{"compound": "GaAlO3", "space_group": "R32", "system": "Mg on Ga's site", "method": "HSE06", "remark": "further charges may be stable", "emission width at 300 K (electron capture at charge 0) [eV]": 0.77}
{"compound": "tetragonal BaTiO3", "space_group": "P4mm", "system": "O vacancy, site 1b at 0.5 0.5 0.04", "method": "DD-RSH-CAM", "remark": "further charges may be stable; By its imaginary polar vibration the perfect crystal would distort at 0 K, and these numbers are for the undistorted form", "emission width at 300 K (hole capture at charge +1) [eV]": 0.74}
{"compound": "Mg2(BO3)F", "space_group": "No. 62", "system": "native fluorine interstitial", "method": "r2SCAN with HSE06 band edges", "remark": "further charges may be stable", "emission width at 300 K (electron capture at charge 0) [eV]": 1.00}
{"compound": "PrOBr", "space_group": "No. 129", "system": "substitutional sulfur on the bromine site", "method": "r2SCAN+rVV10 with HSE06 band edges", "emission width at 300 K (electron capture at charge 0) [eV]": 0.52}
{"compound": "Ta6O13(TeO3)2", "space_group": "No. 176", "system": "antisite tellurium on the tantalum sublattice", "method": "r2SCAN+rVV10 with HSE06 band edges", "emission width at 300 K (hole capture at charge -1) [eV]": 0.63}
{"compound": "Cu2CdSiSeS3", "space_group": "No. 8", "system": "substitutional indium on the cadmium site", "method": "r2SCAN with HSE06 band edges", "emission width at 300 K (hole capture at charge 0) [eV]": 0.37}
{"compound": "K3B6O10Br", "space_group": "R3m", "system": "O vacancy, site 3a at 0 0 0.66", "method": "r2SCAN with HSE06 band edges", "remark": "further charges may be stable", "emission width at 300 K (electron capture at charge +1) [eV]": 1.05}
{"compound": "Ba6SnNb4O18", "space_group": "No. 166", "system": "substitutional neodymium on the barium site, Wyckoff position 6c at (0, 0, 0.09)", "method": "r2SCAN with HSE06 band edges", "remark": "further charges may be stable", "emission width at 300 K (hole capture at charge 0) [eV]": 0.65}
{"compound": "BeSnAsP", "space_group": "No. 24", "system": "substitutional oxygen on the arsenic site", "method": "r2SCAN with HSE06 band edges", "emission width at 300 K (electron capture at charge 0) [eV]": 0.35}
{"compound": "2H-WSe2", "space_group": "No. 194", "system": "substitutional rhenium on the tungsten site", "method": "r2SCAN+rVV10 with HSE06 band edges", "emission width at 300 K (hole capture at charge 0) [eV]": 0.26}
{"compound": "polar orthorhombic ZrO2", "system": "substitutional silver on the zirconium site", "method": "r2SCAN with HSE06 band edges", "emission width at 300 K (hole capture at charge -3) [eV]": 0.60}
{"compound": "AlSiSe3", "space_group": "P-31m", "system": "P on Se's site", "method": "r2SCAN+rVV10 with HSE06 band edges", "emission width at 300 K (electron capture at charge 0) [eV]": 0.42}